## Ti3N (R-3c)
vdW-DF2 results
heat of formation: -0.91 eV/atom

## Y2ScNi (Pnma)
r²SCAN results
heat of formation: -0.20 eV/atom

## LiMgZnNb$_{3}$N$_{6}$ (C2, monoclinic)
r²SCAN results
heat of formation: -0.98 eV/atom

## Ni2Pt3 (P-1)
r²SCAN results
heat of formation: -0.09 eV/atom

## RbAlF4 (I4/mcm)
r²SCAN results
heat of formation: -3.65 eV/atom

## HfZrCO (P4/mmm, tetragonal)
RPA@r²SCAN results
heat of formation: -1.77 eV/atom

## MgYFe$_{4}$ (F$\bar{4}$3m, cubic)
r²SCAN results
heat of formation: 0.07 eV/atom

## MnNi$_{3}$Al$_{4}$ (P4/mmm, tetragonal)
r²SCAN results
heat of formation: -0.58 eV/atom

## BaSr$_{4}$La$_{4}$ (I4/mmm, tetragonal)
TM results
remark: doubtful: it includes the strain energy of another functional's geometry
heat of formation: 0.19 eV/atom

## Tl2BaSe2 (R-3m)
r²SCAN results
heat of formation: -1.16 eV/atom

## YAuAl$_{3}$ (I4mm, tetragonal)
r²SCAN results
heat of formation: -0.65 eV/atom

## Pd12CuB4 (Im-3)
r²SCAN results
heat of formation: -0.19 eV/atom

## GaV3O9 (C2/c)
HSE06 results
heat of formation: -2.30 eV/atom

## Ge5S2Se3 (I4/mmm)
rev-vdW-DF2 results
heat of formation: -0.33 eV/atom

## CaLa$_{9}$Y$_{2}$ (P4/mmm, tetragonal)
r²SCAN results
heat of formation: 0.00 eV/atom

## InPbTe$_{2}$ (P4/mmm, tetragonal)
mBEEF results
heat of formation: -0.33 eV/atom

## CaY2Zn2Au (I4mm)
PBEsol results
heat of formation: -0.48 eV/atom

## Ti$_{6}$BeTe$_{2}$ (P$\bar{6}$2m, hexagonal)
r²SCAN results
heat of formation: -0.46 eV/atom

## Ca$_{2}$LaAgF$_{8}$ (I4/mmm, tetragonal)
r²SCAN results
heat of formation: -3.78 eV/atom

## Sn3HgSeTe3 (Amm2)
PBEsol results
heat of formation: -0.25 eV/atom

## Ba$_{7}$SrPb$_{2}$Te$_{10}$ (Amm2, orthorhombic)
HSE06 results
heat of formation: -1.69 eV/atom

## Ni$_{3}$AgCu$_{2}$Sb$_{2}$ (R3m, rhombohedral)
MACE-MPA-0 (machine-learned potential) results
heat of formation: 0.07 eV/atom

## Li2MnSn3O8 (R-3m)
r²SCAN+U results
heat of formation: -2.02 eV/atom

## MgPd$_{2}$Si (Cmcm, orthorhombic)
r²SCAN+rVV10 results
heat of formation: -0.68 eV/atom